{"compound": "PrBO3", "space_group": "Pnma", "system": "electrons", "method": "HSE06", "S at carrier concentration 1e+18 cm⁻³ and T = 300 K [μV/K]": -650, "S at carrier concentration 1e+19 cm⁻³ and T = 300 K [μV/K]": -452, "S at carrier concentration 1e+20 cm⁻³ and T = 300 K [μV/K]": -259, "S at carrier concentration 1e+21 cm⁻³ and T = 300 K [μV/K]": -92}
{"compound": "BaGe₇P₁₂", "space_group": "R-3", "system": "conduction electrons", "method": "r²SCAN+SOC", "remark": "The undoped crystal's own electrons and holes change the coefficient by 10 μV/K or more up to 10¹⁸ per cm³ at 900 K, and the second set's often at heavier doping and lower temperature too. Those values hang on the gap, and on giving electrons and holes the same relaxation time. r2SCAN usually makes a gap too narrow. HSE06 gives these bands a gap of 1.62 eV", "S at carrier concentration 1e+18 cm⁻³ and T = 300 K [μV/K]": -657, "S at carrier concentration 1e+19 cm⁻³ and T = 300 K [μV/K]": -459, "S at carrier concentration 1e+20 cm⁻³ and T = 300 K [μV/K]": -262, "S at carrier concentration 1e+21 cm⁻³ and T = 300 K [μV/K]": -76}
{"compound": "BiSr₂", "space_group": "I4/mmm", "system": "conduction electrons", "method": "r²SCAN+SOC", "remark": "The undoped crystal's own electrons and holes change the coefficient by 10 μV/K or more up to 10²⁰ per cm³ at 300 K, up to 10²¹ at 600 K and up to 10²¹ at 900 K, and the second set's often at heavier doping and lower temperature too. Those values, of which some even have their sign reversed, hang on the overlap, and on giving electrons and holes the same relaxation time. r2SCAN can close a real gap. HSE06 gives these bands no gap", "S at carrier concentration 1e+18 cm⁻³ and T = 300 K [μV/K]": 9, "S at carrier concentration 1e+21 cm⁻³ and T = 300 K [μV/K]": -19}
{"compound": "Ge₂SiO₆", "space_group": "C2/c", "system": "p-type conduction", "method": "r²SCAN+SOC", "S at carrier concentration 1e+18 cm⁻³ and T = 300 K [μV/K]": 764, "S at carrier concentration 1e+19 cm⁻³ and T = 300 K [μV/K]": 565, "S at carrier concentration 1e+20 cm⁻³ and T = 300 K [μV/K]": 367, "S at carrier concentration 1e+21 cm⁻³ and T = 300 K [μV/K]": 172}